With HSE, we obtain for the (Mg_Cu + Mg_Cu) complex in cuprite Cu2O (remark: the host may rearrange around Mg_Cu–Mg_Cu(0); the host may rearrange around Mg_Cu(-1)) a binding energy Eb (Fermi energy at the conduction band edge, isolated defects minus complex) of 1.45 eV.

Calculations on the (F_O + Y_Hf) complex in baddeleyite-type HfO2 with HSE yield a binding energy Eb (Fermi energy at mid-gap, isolated defects minus complex) of 0.52 eV, a binding energy Eb (Fermi energy at the conduction band edge, isolated defects minus complex) of 0.36 eV and a binding energy Eb (neutral pair from neutral constituents, isolated defects minus complex) of 5.57 eV.

With HSE, we obtain for the (Ca_La + V_Al) complex in rhombohedral perovskite AlLaO3 (remark: the host may rearrange around Ca_La–v_Al(+1); a lower state of Ca_La–v_Al(+1) may be missing; the host may rearrange around v_Al(+2); a lower state of v_Al(+2) may be missing; a level of Ca_La–v_Al may be missing) a binding energy Eb (Ca_La^1- + V_Al^2+ ⇌ (Ca_La-V_Al)^1+, isolated defects minus complex) of 1.45 eV.

With HSE, we obtain for the (Al_Ga + Sn_Ga) complex in beta-Ga2O3 (C2/m, #12) a binding energy Eb (Al_Ga^0 + Sn_Ga^1+ ⇌ (Al_Ga-Sn_Ga)^1+, isolated defects minus complex) of 0.01 eV.

With HSE, we obtain for the (Si_Zr + F_i) complex in monoclinic ZrO2 (P21/c, #14) (remark: the host may rearrange around Si_Zr–F_i(0); Si_Zr–F_i can rearrange into a lower defect; the host may rearrange around F_i(0); F_i can rearrange into a lower defect) a binding energy Eb (neutral pair from neutral constituents, isolated defects minus complex) of 0.78 eV.

Calculations on the (V_Hf + V_O) complex in HfSiO4 (I41/amd, #141) with HSE (remark: the host may rearrange around v_Hf–v_O(+3); v_Hf–v_O(+3) may not be converged; the host may rearrange around v_Hf(+2)) yield a binding energy Eb (Fermi energy at the valence band edge, isolated defects minus complex) of 0.66 eV.

Calculations on the (Ga_Al + Zr_Al) complex in wurtzite AlN (P63mc, #186) with HSE yield a binding energy Eb (Fermi energy at the valence band edge, isolated defects minus complex) of 0.02 eV, a binding energy Eb (Fermi energy at mid-gap, isolated defects minus complex) of 0.02 eV, a binding energy Eb (Fermi energy at the conduction band edge, isolated defects minus complex) of -0.04 eV and a binding energy Eb (neutral pair from neutral constituents, isolated defects minus complex) of -0.01 eV.

Calculations on the (B_Si + V_N) complex in beta-Si3N4 with HSE yield a binding energy Eb (Fermi energy at the valence band edge, isolated defects minus complex) of 3.25 eV, a binding energy Eb (Fermi energy at mid-gap, isolated defects minus complex) of 2.81 eV and a binding energy Eb (neutral pair from neutral constituents, isolated defects minus complex) of 4.89 eV.